{"formula": "rhombohedral Ba2NF(10-14)/hexagonal molybdenum diselenide (0001)", "xc": "r2SCAN+rVV10 with HSE06 band edges", "valence band step from MoSe2 to Ba2NF [eV]": 0.550, "conduction band step from MoSe2 to Ba2NF [eV]": 0.987}
{"formula": "orthorhombic Sr2PdO3(001)/hexagonal molybdenum disulfide (0001)", "xc": "r2SCAN+rVV10 with HSE06 band edges", "valence band step from MoS2 to Sr2PdO3 [eV]": 0.17, "conduction band step from MoS2 to Sr2PdO3 [eV]": 0.75}